Calculated properties

tetragonal CdMgO2 (space group P4/mmm, tetragonal) by TM => cell volume V 46.74 Å³, number of formula units Z 1, volume per atom 11.69 Å³
BiScO3 (space group R3m) by SevenNet-0 (machine-learned potential) => cell volume V (hexagonal axes) 226.0 Å³, number of atoms in the cell 15, volume per atom 15.06 Å³
monoclinic Co3Ni7 (space group C2/m, monoclinic) by PET-OMat-S (machine-learned potential) => conventional cell volume (Z = 2) 215.9 Å³
Zr2SiN4 (space group I-42d) by PET-OMAD-S+D3(BJ) (machine-learned potential) => unit cell volume 341.7 Å³, number of formula units Z 4, volume per atom 12.20 Å³
tetragonal AgMnTe2 (space group I-42d, tetragonal) by DFT-PBE => unit cell volume (Z = 4) 493.3 Å³
cubic ZrNb3 (space group Fm-3m, cubic) by DFT (r2SCAN) => unit cell volume (16 atoms) 304.6 Å³, volume per atom 19.04 Å³
monoclinic P2S3 (space group C2, monoclinic) by r2SCAN+D4 => unit cell volume (20 atoms) 468.8 Å³
Mg3Sb2 (space group P-3m1) by DFT-PBEsol => unit cell volume 129.1 Å³, number of formula units Z 1